Computed values

## As4S5 [P21/m], at 4 GPa
optB88-vdW results
calculated band gap: 1.25 eV

## Zr2IClBr4 [Cm]
HSE12s results
calculated band gap: 1.08 eV

## PtAu2Zn [P4/mmm]
HSE results
calculated band gap: 0.00 eV

## β-chromium heminitride [P-31m]
HSE results
calculated band gap: 0.00 eV
experimental value: band gap 0 eV (metallic, no gap)

## BaCa7Te8F48 [I4mm]
r²SCAN0 results
calculated band gap: 7.03 eV

## Sr2Ga2Al [Immm]
HSE12s results
calculated band gap: 0.00 eV

## Al2SSe2 [Cc], +1% uniaxial strain along [001], other dimensions held
HSE results
calculated band gap: 3.67 eV

## CdNpMoO6 [P42nm]
HSE results
calculated band gap: 2.07 eV

## Na26Li2Mg24RhBi25 [P4]
HSE results
calculated band gap: 0.65 eV

## Cs2Li2Cd2TeSe3 [C2]
HSE results
calculated band gap: 2.52 eV

## Ta3HfC4 [Pmmm]
SOGGA results
calculated band gap: 0.00 eV

## Ca6ScCr(BO3)6 [R-3]
HSE results
calculated band gap: 5.42 eV

## C10H8N2Se [P-1]
r²SCAN+rVV10 results
calculated band gap: 3.03 eV

## NASICON-type RbTi2(PO4)3
revTPSS results
calculated band gap: 2.88 eV

## Fr3Rb2AuSb2 [R-3m]
HSE results
calculated band gap: 1.31 eV

## Nb2VC2, (001)-cut slab, about 11 Å thick, orientation given in the ordered crystal's axes, with chromium in place of the outermost vanadium
r²SCAN results
calculated band gap: 0.00 eV

## Bi2In7Se12 [R-3m]
r²SCAN+rVV10 results
calculated band gap: 0.00 eV

## BaSi4O9 [Ama2]
r²SCAN results
calculated band gap: 5.57 eV

## In4Hf2SnO12 [P1]
GGA-PBEsol results
calculated band gap: 2.11 eV

## SrMnZr2N4 [Cmcm]
HSE results
calculated band gap: 0.23 eV

## HfZrMo4 [F-43m]
WC results
calculated band gap: 0.00 eV

## Pb3Ge2Se2Te3 [R3m]
GGA-PBEsol results
calculated band gap: 0.38 eV

## MgBe4Se5 [Cmc21]
r²SCAN+rVV10 results
calculated band gap: 3.81 eV

## Sr2Pa2O5Se2 [I4/mmm]
HSE results
calculated band gap: 3.07 eV